compound, space group, functional, result
tetragonal Hf2GeSiO8, "I-4m2, tetragonal", MACE-MPA-0 (machine-learned potential), unit cell volume 274.6 Å³; number of formula units Z 2
Zr3SiO8, I-42m, vdW-DF, unit cell volume 270.5 Å³; number of formula units Z 2
orthorhombic ZrTi2Ni, "Cmcm, orthorhombic", r²SCAN, unit cell volume 271.0 Å³; number of formula units Z 4
orthorhombic In2TeSe, "Pmn2_1, orthorhombic", MACE-MPA-0 (machine-learned potential), unit cell volume (8 atoms) 254.1 Å³
orthorhombic CsAl3SnSb2, "Ama2, orthorhombic", r²SCAN, unit cell volume 909.2 Å³; number of atoms in the cell 28; volume per atom 32.47 Å³
trigonal Zn2STe, "P3m1, trigonal", PBE+D3(BJ), unit cell volume 94.38 Å³; number of formula units Z 1; volume per atom 23.60 Å³
tetragonal Sc3Pd2Ni, "P4/mmm, tetragonal", mBEEF, unit cell volume (Z = 1) 103.4 Å³
orthorhombic CdIn2Se2Te2, "Ama2, orthorhombic", MACE-MPA-0 (machine-learned potential), unit cell volume 954.6 Å³; number of formula units Z 4
rhombohedral Nb2Co3Ag, "R-3m, rhombohedral", GGA-PBE, "unit cell volume (hexagonal axes, 18 atoms) 257.5 Å³; volume per atom 14.31 Å³"
cubic Os2TiSi, "Fm-3m, cubic", r²SCAN, unit cell volume (16 atoms) 216.3 Å³
rhombohedral In5P2As3, "R3m, rhombohedral", GGA-PBE, unit cell volume (hexagonal axes) 849.9 Å³; number of formula units Z 3; volume per atom 28.33 Å³
tetragonal ZrNb2Al2, "P4/mbm, tetragonal", HSE, unit cell volume (10 atoms) 179.3 Å³
orthorhombic NiGe, -, r2SCAN+rVV10, unit cell volume (Z = 4) 105.1 Å³; volume per atom 13.14 Å³
SnNbSe4, C2/m, r2SCAN+rVV10, unit cell volume 305.5 Å³; number of atoms in the cell 12
FeGa2F9, P-3m1, r2SCAN+U, unit cell volume (Z = 1) 163.9 Å³
trigonal FeCoNi, "P3m1, trigonal", EAM (force field), unit cell volume (3 atoms) 33.50 Å³